First-principles data

Co2CrAl (Fm-3m, no. 225) | r²SCAN+DMFT at 600 K with a fixed double counting, paramagnetic | Eg (DMFT, paramagnetic): 0.0 eV | largest equal-time local moment along one axis in DMFT: 2.68 μB | largest long-lived local moment along one axis in paramagnetic DMFT: 1.98 μB [observed: band gap = 0 eV (L2_1, metallic, no gap)]